zincblende MgS was studied in PBE, where its unit cell volume equals 189.3 Å³ and its number of formula units Z equals 4. Within r²SCAN+rVV10, vacancy-ordered double perovskite Cs<sub>2</sub>WCl<sub>6</sub> is found to have a unit cell volume (Z = 4) of 1055 Å³.